Computed values

Formula; Space group; Theory; Enthalpy of formation [eV atom⁻¹]
SrPt3Al2 intermetallic; P6/mmm, no. 191; DFT (r2SCAN); -1.11